Calculated properties

Compound & Symmetry & Theory & Result \\
\hline
AgCuIn$_{2}$ & No. 25 & r²SCAN & unit cell volume (4 atoms) 77.29 Å³ \\
VSiCSn & No. 156 & SevenNet-l3i5 (machine-learned potential) & unit cell volume 67.11 Å³; number of formula units Z 1 \\
TiRhCu$_{2}$ & No. 123 & SG4 & unit cell volume (4 atoms) 51.59 Å³; volume per atom 12.90 Å³ \\
MnNiAlSn & No. 216 & GGA-PBE & unit cell volume 250.7 Å³; number of atoms in the cell 16 \\
potassium hydride & No. 160 & PET-OMat-S (machine-learned potential) & unit cell volume (hexagonal axes) 276.7 Å³; number of atoms in the cell 12 \\
LaErO$_{3}$ & No. 156 & GGA-PBE & unit cell volume (Z = 1) 75.63 Å³; volume per atom 15.13 Å³ \\
Lu$_{3}$HfN$_{4}$ & No. 166 & r²SCAN & unit cell volume (hexagonal axes) 305.8 Å³; number of atoms in the cell 24; volume per atom 12.74 Å³ \\
Ti$_{5}$Ni$_{8}$Al$_{3}$ & No. 221 & r²SCAN & unit cell volume (Z = 1) 204.5 Å³ \\